Q: What does r²SCAN+rVV10 give for rhombohedral K3Bi3NpS8 (R-3m)?
A: The total magnetic moment per formula unit is 0.00 μB.

Task: estimate the HSE06 result for Ba3Ta6Si4O26 (P-62m).
Answer: total magnetic moment 0.00 μB per formula unit

Q: What does PBE give for triclinic NaLu(IO3)4 (P1)?
A: The net moment is 0.00 μB/formula unit.

Task: estimate the PBEsol result for tetragonal CrVNbN3 (I4mm) (remark: doubtful; another spin order may be lower).
Answer: net magnetisation per formula unit 1.42 μ_B